Task: estimate the BLYP result for Ba2Pd2Si3Ge3 in C2.
Answer: conventional cell volume 456.6 Å³ and number of formula units Z 2

Q: What does PET-OMat-S+D3(BJ) (machine-learned potential) give for B$_{3}$Sb$_{2}$As in Imm2?
A: The conventional cell volume is 196.1 Å³ and the number of atoms in the cell is 12.

Q: What does MACE-MPA-0 (machine-learned potential) give for Ag$_{2}$InAlSe$_{4}$ in C2?
A: The conventional cell volume is 434.6 Å³ and the number of formula units Z is 2.

Task: estimate the PBEsol result for cubic KCdF3 in Pm-3m.
Answer: conventional cell volume (5 atoms) 84.31 Å³

Task: estimate the r2SCAN result for Ni2CuIn5 in Imm2.
Answer: conventional cell volume (16 atoms) 315.4 Å³ and volume per atom 19.71 Å³

Q: What does PBE give for W$_{3}$NbSi$_{8}$ in C2/m?
A: The conventional cell volume (Z = 2) is 334.2 Å³.

Q: What does r2SCAN give for Ta$_{3}$V$_{4}$ in I4/mmm?
A: The conventional cell volume is 215.2 Å³, the number of formula units Z is 2 and the volume per atom is 15.37 Å³.

Q: What does r2SCAN give for MgRh$_{4}$Ga$_{3}$ in Pmmm?
A: The conventional cell volume is 109.6 Å³ and the number of atoms in the cell is 8.

Task: estimate the r²SCAN+U result for Al$_{2}$TiO$_{5}$ in Cmc2$_{1}$.
Answer: conventional cell volume (32 atoms) 326.7 Å³ and volume per atom 10.21 Å³

Task: estimate the r²SCAN+rVV10 result for CsInO$_{2}$ in P6$_{3}$/mmc.
Answer: conventional cell volume 133.7 Å³ and number of formula units Z 2

Q: What does r²SCAN+rVV10 give for Sb3Te2S in P-3m1?
A: The conventional cell volume is 363.4 Å³ and the number of formula units Z is 2.

Task: estimate the r2SCAN result for SrNiC in C2/m.
Answer: conventional cell volume (24 atoms) 437.5 Å³

Q: What does HSE06 give for ordered Hf$_{0.75}$Zr$_{0.25}$O$_{2}$ in P2/m?
A: The conventional cell volume is 149.7 Å³, the number of atoms in the cell is 12 and the volume per atom is 12.47 Å³.

Q: What does SevenNet-l3i5+D3(BJ) (machine-learned potential) give for Zn$_{3}$S$_{2}$Se in R3m?
A: The conventional cell volume (hexagonal axes) is 370.6 Å³ and the number of atoms in the cell is 18.

Task: estimate the r²SCAN+D3(BJ) result for Mg$_{2}$SSe in P3m1.
Answer: conventional cell volume 96.31 Å³ and number of formula units Z 1

Task: estimate the r2SCAN result for zinc-blende HgTe.
Answer: conventional cell volume 283.9 Å³ and number of formula units Z 4

Task: estimate the PBEsol result for LaSrBi in Imm2.
Answer: conventional cell volume 420.2 Å³ and number of formula units Z 4

Task: estimate the r2SCAN result for η-Ta$_{2}$N$_{3}$.
Answer: conventional cell volume 198.9 Å³, number of atoms in the cell 20 and volume per atom 9.947 Å³

Task: estimate the PBE result for Ta$_{2}$WRu in P4/mmm.
Answer: conventional cell volume (4 atoms) 66.06 Å³

Q: What does r2SCAN give for Li$_{2}$PtH$_{4}$ in I4/mmm?
A: The conventional cell volume is 130.8 Å³ and the number of formula units Z is 2.

Q: What does r²SCAN+rVV10 give for La$_{3}$SCl$_{3}$ in Pm-3m?
A: The conventional cell volume is 194.7 Å³, the number of formula units Z is 1 and the volume per atom is 27.81 Å³.

Q: What does GFN1-xTB (tight binding) give for MoCu$_{8}$ in I4/mmm?
A: The conventional cell volume is 278.9 Å³, the number of atoms in the cell is 18 and the volume per atom is 15.50 Å³.

Q: What does PBEsol give for InGa3AsSb3 in R3m?
A: The conventional cell volume (hexagonal axes) is 684.9 Å³ and the number of formula units Z is 3.

Task: estimate the r²SCAN+U+rVV10 result for CuSi$_{2}$O$_{5}$ in P2$_{1}$/c.
Answer: conventional cell volume 383.0 Å³ and number of atoms in the cell 32

Task: estimate the PET-OMAD-S (machine-learned potential) result for trigonal Mg$_{3}$Bi$_{2}$.
Answer: conventional cell volume 137.8 Å³, number of atoms in the cell 5 and volume per atom 27.56 Å³

Q: What does PET-OMAD-S (machine-learned potential) give for HfSiSe in P4/nmm?
A: The conventional cell volume (Z = 2) is 105.6 Å³.

Q: What does optB88-vdW give for TaNiGe in P4/nmm?
A: The conventional cell volume (Z = 2) is 87.27 Å³.

Task: estimate the r2SCAN result for Hg$_{6}$(AsO$_{4}$)(BO$_{3}$) in R3.
Answer: conventional cell volume (hexagonal axes, Z = 3) 813.6 Å³ and volume per atom 18.08 Å³

Task: estimate the PET-OMat-S (machine-learned potential) result for fcc Ir in Fm-3m.
Answer: conventional cell volume (4 atoms) 58.06 Å³

Q: What does HISS give for TiAg in Pmma (remark: doubtful)?
A: The conventional cell volume (4 atoms) is 70.37 Å³.

Task: estimate the r²SCAN+D3(BJ)+SOC result for tetragonal CsAgCl$_{2}$.
Answer: conventional cell volume 246.4 Å³ and number of atoms in the cell 8

Q: What does HSE06 give for Sc$_{3}$AsTe$_{3}$ in P2$_{1}$/m?
A: The conventional cell volume (Z = 2) is 381.9 Å³.